First-principles data

Q: What does HSE give for rhombohedral InGa2NpCl6 (R3, no. 146)?
A: The calculated direct gap Eg^dir is 3.41 eV.

Q: What does HSE give for orthorhombic Sr2ErCu2GaO7 (Ima2, no. 46) (remark: 4f levels left out)?
A: The calculated direct gap Eg^dir is 3.55 eV.

Q: What does HSE give for triclinic Ba10MgMn6O24F2 (P1, no. 1)?
A: The calculated direct gap Eg^dir is 2.72 eV.

Q: What does HSE give for Rb3Al2As3 (P21/m)?
A: The calculated direct gap Eg^dir is 2.06 eV and the calculated SOC-corrected band gap is 2.06 eV.

Q: What does r2SCANh give for tetragonal iron dioxide (FeO2) (P4_2/mnm, no. 136)?
A: The calculated direct gap Eg^dir is 2.15 eV and the ρ_calc is 4.89 g/cc.

Task: estimate the HSEsol result for tetragonal MgGa2Te4 (I-4, no. 82).
Answer: calculated direct gap Eg^dir 2.43 eV, calculated SOC-corrected band gap 1.83 eV, ρ_calc 5.08 g/cc and decomposition energy (negative if stable) -8 meV per atom

Task: estimate the HSE result for monoclinic K3CeBr6 (P2_1/c, no. 14).
Answer: calculated direct gap Eg^dir 4.85 eV

Task: estimate the HSE result for trigonal SrHgTc2O8 (P-3m1, no. 164).
Answer: calculated direct gap Eg^dir 2.37 eV, calculated SOC-corrected band gap 2.38 eV and calculated SOC-corrected minimum direct gap 2.38 eV

Task: estimate the HSE result for monoclinic YScPt2Sb2 (Pm, no. 6).
Answer: calculated direct gap Eg^dir 0.86 eV, calculated SOC-corrected band gap 0.69 eV and calculated SOC-corrected minimum direct gap 0.69 eV

Q: What does HSE give for monoclinic C16H14Br2N2O2 (P2_1/c, no. 14)?
A: The calculated direct gap Eg^dir is 4.47 eV and the calculated SOC-corrected band gap is 4.47 eV.

Q: What does HSE give for tetragonal ordered CdTe0.25Se0.75 (P-4m2, no. 115)?
A: The calculated direct gap Eg^dir is 1.35 eV and the calculated SOC-corrected band gap is 1.12 eV.

Task: estimate the HSE result for trigonal TlPbYBr6 (P-31c, no. 163).
Answer: calculated direct gap Eg^dir 4.32 eV, calculated SOC-corrected band gap 3.57 eV and calculated SOC-corrected minimum direct gap 3.57 eV